When monoclinic Cs2SnP2Se6 [P2_1/c, No. 14] is calculated with BEEF-vdW, the unit cell volume (44 atoms) is 1612 Å³.